Cs2Ag2SrBr6 (space group C2/m) was studied in r2SCAN+rVV10 shifted to the HSE06 gap, where its static refractive index n(0) equals 1.77, its electronic dielectric constant equals 3.15, its 589 nm refractive index equals 1.81, its birefringence in the long-wavelength limit equals 0.063, its optical anisotropy Δn (589 nm) equals 0.070 and its Abbe number (νd) equals 28.